DFT results

compound  space group  system  method  result
H2Te  P2_1/m  -  r2SCAN+rVV10  tellurium electric field gradient (Vzz) -61.5 ×10²¹ V/m²; EFG asymmetry (Te) 0.37
Pt2TiS2Se4  P-3m1  I atom occupying a Se lattice site (site 1 of 2), sublattice concentration 1/16  rVV10  substitution energy E_sub 0.35 eV
AuNbTi  P4/nmm  -  optB86b-vdW  N(E) within ~0.2 eV of EF 0.931 states/eV per atom
Co2GeAs  P21/c  -  DFT-r2SCAN  abs. cross section per particle volume (small sphere in water, 400–700 nm) 12 μm²/μm³; abs. cross section per particle volume (small sphere in water, 700–1350 nm) 3.3 μm²/μm³
RaAlO6I  P312  -  DFT (LDA)  lowest zone-center optical phonon frequency (negative if imaginary) 84.19 cm⁻¹; direction-averaged optical dielectric constant 3.404; n_avg (long-wavelength limit, mean over directions) 1.845; birefringence Δn (ne − no) -0.062
LuMg5  P4/mmm  -  PET-MAD-S 1.6 (machine-learned potential)  K0 40 GPa
BiTl  I4/m  -  DFT-r2SCAN  N(E) within ~0.2 eV of EF 0.556 states/eV per atom
InCuP2Se6  P-31c  -  r2SCAN+rVV10  elastic constant C11 83.8 GPa; elastic constant C12 46.3 GPa; elastic constant C13 9.4 GPa; elastic constant C33 32.0 GPa; elastic constant C44 7.6 GPa; elastic constant C15 -1.2 GPa
AlZnY  P6_3/mmc  -  DFT-r2SCAN  real part of the relative permittivity at 633 nm -3.5; optical dielectric constant (imaginary part, 633 nm) 11
CrLiPO4  P2_1/m  -  r2SCAN+U  formation energy relative to the convex hull 45 meV/atom; mass density 3.48 g/cm³
Mg2Cd2STe3  P3m1  -  DFT-PBEsol  K0 41 GPa
Sb3TeSe2  P-3m1  -  r2SCAN+D4  volume 29.7 Å3/atom